With r²SCAN, we obtain for W$_2$MnRuP$_4$ (space group Pc) a net magnetic moment of 0.00 μB per formula unit.

With GGA-PBEsol, we obtain for Bi$_2$Zr$_6$O$_{15}$ (space group P$\bar{1}$) a magnetic moment of 0.00 μB/formula unit.

With r²SCAN, we obtain for Ba$_4$Pb$_3$O$_{10}$ (space group I4/mmm) a total spin moment per formula unit of 0.00 μB.

With DFT-LDA, we obtain for FeTaSe2Te2 (space group P-6m2) (remark: another spin order may be lower) a total magnetic moment per formula unit of 1.73 μB.

With GGA-PBE, we obtain for Ba6EuTe7 (space group R-3) a total spin moment of 7.0 μB per formula unit.

With r²SCAN, we obtain for Zr$_{15}$GaSi$_{16}$ (space group C2) a total spin moment of 0.00 μB per formula unit.

Calculations on Ca$_3$Mg (space group Pm$\bar{3}$m) with r²SCAN yield a total spin moment per formula unit of 0.00 μB.

With r²SCAN+rVV10, we obtain for NbC$_2$O$_4$ (space group Cm) a magnetic moment per formula unit of 0.00 μB.

With r²SCAN, we obtain for NpOS (space group P4/nmm) a magnetic moment of 3.0 μB per formula unit.

With GGA-PBEsol, we obtain for TiWN$_2$ (space group P6$_3$/mmc) a total magnetic moment of 0.00 μB per formula unit.

Calculations on Ni$_2$Ga$_2$Ge (space group P$\bar{3}$m1) with r²SCAN yield a total magnetic moment of 0.00 μB/formula unit.

With r²SCAN, we obtain for FePdSb$_6$ (space group Pn$\bar{3}$) a total magnetic moment of 0.00 μB per formula unit.

With r²SCAN, we obtain for Sc$_2$CO (space group I4$_1$/amd) a net magnetic moment per f.u. of 0.00 μB.

Calculations on BaAu$_3$Cd$_2$ (space group Cmcm) with r²SCAN yield a net magnetic moment per f.u. of 0.00 μB.

Calculations on NiLi$_2$Mn$_2$O$_6$ (space group R3) with B1WC (remark: another spin order may be lower) yield a net magnetic moment per f.u. of 2.00 μB.

With r²SCAN+rVV10, we obtain for Sc$_3$AsO$_6$ (space group R$\bar{3}$) a net magnetic moment per f.u. of 0.00 μB.

Calculations on Ta$_5$VCo$_{10}$ (space group Immm) with r²SCAN (remark: doubtful: it relaxed to a cell whose proportions differ from the given one's by over 8%; another spin order may be lower) yield a total magnetic moment per formula unit of 9.09 μB.

With r²SCAN, we obtain for Ni$_{12}$InSn$_3$ (space group P4/mmm) a total spin moment of 1.47 μB/formula unit.

With DFT-LDA, we obtain for MnFe$_3$Ge$_8$ (space group C222) (remark: another spin order may be lower) a magnetic moment of 3.93 μB per formula unit.

Calculations on RbVP$_2$S$_7$ (space group C2) with r²SCAN+rVV10 yield a total spin moment per formula unit of 0.00 μB.

With r²SCAN, we obtain for Cu$_7$Se$_4$ (space group Cmm2) a magnetic moment of 0.00 μB/formula unit.

With r²SCAN, we obtain for Zr3C2 (space group Fddd) a net magnetic moment of 0.00 μB per formula unit.

With AM05, we obtain for MoPt$_3$ (space group Pm$\bar{3}$m) a total magnetic moment per formula unit of 1.40 μB.

With HSE, we obtain for alpha-rubidium tetrafluoroaluminate (space group P4/mbm) a total magnetic moment per formula unit of 0.00 μB.

Calculations on Cs$_2$BaSiO$_4$ (space group Cmce) with r²SCAN yield a net moment per formula unit of 0.00 μB.

With DFT-LDA, we obtain for WReSe4 (space group P-6m2) a total magnetic moment of 0.19 μB/formula unit.

With r²SCAN, we obtain for Mg$_2$Zn$_3$ (space group R$\bar{3}$m) a total magnetic moment per formula unit of 0.00 μB.

Calculations on CuCoSe$_2$ (space group P$\bar{4}$2m) with r²SCAN yield a net moment per formula unit of 0.00 μB.

Calculations on Mn$_2$GeC (space group P6$_3$/mmc) with r²SCAN yield a total spin moment per formula unit of 0.00 μB.

With rev-vdW-DF2, we obtain for MnNiSe$_4$ (space group C2/m) (remark: another spin order may be lower) a total spin moment of 2.41 μB per formula unit.

With r²SCAN+rVV10, we obtain for In2SbTe (space group P4/mmm) a magnetic moment of 0.00 μB per formula unit.

Calculations on cristobalite-like germanium diselenide (space group I$\bar{4}$2d) with r²SCAN+rVV10 yield a net magnetic moment of 0.00 μB per formula unit.